Simulation summary

Sr₅B₃O₉Cl [C222₁] | DFT-r2SCAN | B/G: 2.63 | longitudinal wave speed c_L: 5.43 km s⁻¹ | transverse speed of sound: 2.72 km s⁻¹ | average sound velocity: 3.06 km s⁻¹ | Debye temperature T_D: 372 K | minimal lattice thermal conductivity (k_min): 1.0 W/mK
RhCs₂OCl₅ [Cmcm] | r2SCAN+rVV10 | B/G: 2.07 | longitudinal wave speed c_L: 2.88 km s⁻¹ | transverse speed of sound: 1.56 km s⁻¹ | average sound velocity: 1.74 km s⁻¹ | Debye temperature T_D: 172 K | minimal lattice thermal conductivity (k_min): 0.37 W/mK